Simulation summary

tetragonal Sr2MgCrO6 [I4/m, No. 87] by WC (remark: doubtful) => hole effective mass (harmonic mean over directions) 1.688 m_0
BeAl2Se4 [I-4] by DFT-r2SCAN (remark: doubtful) => hole effective mass (harmonic mean over directions) 0.508 m_0
tetragonal BaWO4 by DFT-r2SCAN (remark: doubtful) => hole effective mass (harmonic mean over directions) 3.060 m_0
Tl2SrZn2S4 [C2/m] by DFT-PBEsol => hole effective mass (harmonic mean over directions) 0.477 m_0, Voigt–Reuss–Hill shear modulus 11.64 GPa, aggregate Young's modulus Y (VRH) 30.89 GPa, Poisson's ratio (Voigt–Reuss–Hill average) 0.327, vL (polycrystal) 2.813 km s⁻¹
monoclinic PbMg2SeTe2 [Cm, No. 8] by DFT-r2SCAN => hole effective mass (harmonic mean over directions) 0.702 m_0
delafossite ScCuO2 [R-3m, No. 166], biaxial ε∥ = +4.5%, (11-20) plane by TASK (remark: doubtful) => hole effective mass (harmonic mean over directions) 1.181 m_0
tetragonal MgSn5O6 [P4mm, No. 99], at 3 gigapascals by DFT (LDA) (remark: doubtful: the gap is so narrow that the bands may be inverted) => hole effective mass (harmonic mean over directions) 1.636 m_0
tetragonal PbCdF4 [P4/mmm, No. 123], at 20 gigapascals by DFT-HSE06 (remark: doubtful) => hole effective mass (harmonic mean over directions) 2.059 m_0
monoclinic RbAu3S2 [C2/m, No. 12] by EV93 (remark: doubtful) => hole effective mass (harmonic mean over directions) 1.515 m_0
tetragonal CClP [I4mm, No. 107], at 1.5 gigapascals by MS0 => hole effective mass (harmonic mean over directions) 1.111 m_0
tetragonal K2NaNbO8 [I-42m, No. 121] by DFT-r2SCAN => hole effective mass (harmonic mean over directions) 3.404 m_0
monoclinic Pt2Si2S5O [Cm, No. 8] by r2SCAN+rVV10 => hole effective mass (harmonic mean over directions) 1.169 m_0, ω_max(Γ) of the simulation cell 591.2 cm⁻¹